First-principles data

Formula  Symmetry  Functional  Result
AcGaO$_{6}$Ru  P-31c  r²SCAN  electron eff. mass (ab plane) 3.9 m_e; electron effective mass along c 4.9 m_e
Mg$_{2}$O$_{7}$S$_{2}$  P-1  r²SCAN  electron effective mass at 14° from [1−11] 0.80 m_e; electron effective mass at 20° from the b axis 1.1 m_e; m$_{e}$* (17° from a*) 6.4 m_e